KPt2S3 (space group R-3m) by r²SCAN => unit-cell volume (hexagonal axes) 835.6 Å³, number of formula units Z 6
MgHe2TiF6 (space group Fm-3m) by PBEsol => unit-cell volume 460.1 Å³, number of formula units Z 4, volume per atom 11.50 Å³
HfO6SnZn2 (space group Cm) by SevenNet-l3i5+D3(BJ) (machine-learned potential) => unit-cell volume (20 atoms) 249.1 Å³
Al4La (space group I4/mmm) by PBEsol => unit-cell volume 207.5 Å³, number of atoms in the cell 10
KVNiAs2 (space group I-4m2) by PBE => unit-cell volume 213.9 Å³, number of formula units Z 2, volume per atom 21.39 Å³
InK2O4Sc (space group P-6m2) by PET-OMat-S (machine-learned potential) => unit-cell volume (Z = 2) 233.1 Å³, volume per atom 14.57 Å³
Ag3In4PdSr2 (space group P-4m2) by r²SCAN => unit-cell volume (10 atoms) 250.3 Å³, volume per atom 25.03 Å³
C2MoTi (space group P-3m1) by PBE => unit-cell volume (4 atoms) 43.07 Å³, volume per atom 10.77 Å³
Ir2Mg4SrY (space group Amm2) by MACE-MPA-0 (machine-learned potential) => unit-cell volume 366.4 Å³, number of formula units Z 2
Ge2RhYZn (space group I-4m2) by PBEsol => unit-cell volume (10 atoms) 171.9 Å³
FePO4 (space group C222) by r²SCAN => unit-cell volume (Z = 24) 3609 Å³, volume per atom 25.06 Å³
BiF9Xe (space group P-1) by r²SCAN+rVV10 => unit-cell volume (Z = 2) 329.1 Å³
bismuth iodide (space group P-3) by PET-OMAD-S+D3(BJ) (machine-learned potential) => unit-cell volume 971.7 Å³, number of atoms in the cell 24
Au2Zn2Sn (space group I4/mmm) by PBEsol => unit-cell volume (10 atoms) 182.3 Å³
face-centered cubic elemental silver by PBEsol => unit-cell volume 66.54 Å³, number of atoms in the cell 4
AlMo4W (space group C2/m) by r²SCAN => unit-cell volume (12 atoms) 186.0 Å³, volume per atom 15.50 Å³